Calculated properties

SrFe4Al8 in I4/mmm by DFT (r2SCAN) => optical reflectivity R at 450 nm 52 %, optical reflectivity R at 550 nm 48 %, optical reflectivity R at 633 nm 49 %, optical reflectivity R at 650 nm 50 %
ordered Sc0.75In0.25N in I4/mmm, at a pressure of 3 GPa by DFT (r2SCAN) => relative volume change -1.419 %
V6RuZnCu5O23 in P21 by r2SCAN+U+rVV10 => formation energy -1.7 eV/atom
AlInCu2Te4 in I-42m, Ni_Cu by hybrid DFT (HSE06) => (+/0) donor level above the valence band 0.06 eV, (+/0) donor level below the conduction band 1.13 eV
Zn2RhMg in P4/mmm by DFT (r2SCAN) => unscreened free-carrier plasma energy ħω_p 6.67 eV, lowest unscreened intraband plasma energy over electric-field directions 6.08 eV, lowest plasmon energy ħω_pl 15.16 eV, −Re(ε)/Im(ε) at a wavelength of 633 nm 0.77, solar-weighted absorptance of an optically thick sample 33 %, luminous transmittance of a 10 nm thick film 45 %
BaSrZnS3 in Pnma by r2SCAN+rVV10 => Ba RMS displacement per axis at 298 K 0.097 Å, Sr RMS displacement per axis at 298 K 0.096 Å, Zn RMS displacement per axis at 298 K 0.098 Å, S RMS displacement per axis at 298 K 0.095 Å
TaTiC2 in P4/mmm by DFT (r2SCAN) => directionally averaged linear thermal expansion coefficient αL at 100 K 2.4 ppm/°C, directionally averaged linear thermal expansion coefficient αL at 200 K 4.5 ppm/°C, directionally averaged linear thermal expansion coefficient αL at 300 K 5.7 ppm/°C, directionally averaged linear thermal expansion coefficient αL at 400 K 6.4 ppm/°C, directionally averaged linear thermal expansion coefficient αL at 500 K 6.8 ppm/°C, directionally averaged linear thermal expansion coefficient αL at 700 K 7.2 ppm/°C
Mn13Cu11O32 in C2/m by r2SCAN+U => formation energy -1.5 eV/atom
Mg2YLa5 in I4/mmm by DFT (r2SCAN) => NN La–La separation 3.53 Å, shortest La–Mg bond length 3.53 Å, shortest La–Y bond length 3.53 Å
Ag2Au3 in I4/mmm, Ag_Au (q = 0) (next to 8 Ag and 4 Au), cell size N_atoms = 25 by DFT (r2SCAN) => electronic DOS in a window of about ±0.4 eV centered on the Fermi energy 0.240 states/eV per atom
GaSnCsF6 in P1 by hybrid DFT (HSE06) (remark: doubtful: this method may have relaxed the cell to another structure than the given one) => lowest zone-center optical phonon frequency (negative if imaginary) 16.84 cm-1
PuBr2Cl4 in C2/m by r2SCAN+rVV10 shifted to the HSE06 gap => refractive index n (λ → ∞) 2.17, high-frequency dielectric constant 4.71, refractive index n (λ = 589 nm) 1.94, long-wavelength birefringence 0.476, Δn at 589 nm 0.229, optical absorption edge at 1 μm⁻¹ (direct transitions only) 1.11 eV
Sr3B2S6 in C2/c, Cl_S, on the 8f position with (x, y, z) = (0.22, 0.31, 0.78) by r2SCAN with HSE06 band edges => PL FWHM (300 K, hole capture, initial charge 0) 0.63 eV
Ti5MnAl2 in I4/mmm by DFT (r2SCAN) => shear modulus μ 51.5 GPa, modulus of elasticity 132 GPa, transverse contraction ratio 0.28, density 4.58 g cm⁻³, bulk modulus 98.6 GPa, Ranganathan–Ostoja-Starzewski anisotropy index 0.35
Ag4Ba3As4 in Immm by r2SCAN+rVV10 => As 4p orbital occupancy per atom 4.4, DOS-weighted average of E − EF over occupied As 4p states -2.54 eV
Ta2ZrHfSe8 in Cm, W_Ta (site 2 of 2), 1/4 substitution by hybrid DFT (HSE06) (remark: doubtful: it includes the strain energy of another functional's geometry) => substitutional energy 1.7 eV
GaYCO in R-3m, uniaxial strain ε = -3% along [1-100] by DFT-PBEsol => lowest zone-center optical phonon frequency (negative if imaginary) 86.74 cm-1, average high-frequency dielectric constant 8.308, orientationally averaged refractive index in the long-wavelength limit 2.882
Ge2CdS2Te in P3m1 by DFT-PBEsol => lowest zone-center optical phonon frequency (negative if imaginary) 36.61 cm-1
Mo8O15N in P1, wavelength: 555, thickness: 200 by DFT (r2SCAN) => color coordinate b* -1, metric chroma (C*) 9, flat-surface absorptance averaged over the solar spectrum 61 %, T_vis (daylight, 200 nm thick film) 2 %, spectral width of the hyperbolic region 0.00 eV, reflectivity difference ΔR between polarisations at λ = 555 nm 9 points
Ag5ICl8 in I-4m2 by r2SCAN+rVV10 => theoretical electronic band gap 1.3 eV
AgCd2InS4 in Cm by HSE06 with spin-orbit coupling where it matters, averaged at 300 K, over all directions => avg. mh* at the HSE06 level 0.91 m_0
AlRh6Zr in P4/mmm, (001) in-plane biaxial strain of +1% by DFT-PBEsol => electronic DOS in a window of about ±0.2 eV centered on the Fermi energy 0.794 states/eV per atom, strain energy 2.351 meV per atom, mean biaxial stress (tension positive) 2.812 GPa
ordered Ca3Ga0.5Al0.5 in I4/mmm by DFT (r2SCAN) => spectral extent of optical hyperbolicity 0.00 eV, average interband ε₂ between 800 and 2500 nm 31
CsAg3Cl6 in P1 by r2SCAN+rVV10 => plasma frequency 0.48 eV, root mean square (RMS) electron velocity on the Fermi surface 1.73 ×10⁵ m/s, ρλ 449 ×10⁻¹⁶ Ω m², minimum plasma energy ħω_p 0.32 eV, maximum Drude plasma frequency 0.65 eV, electrical resistivity times electron mean free path (ρ·λ) for transport along the best axis 276 ×10⁻¹⁶ Ω m²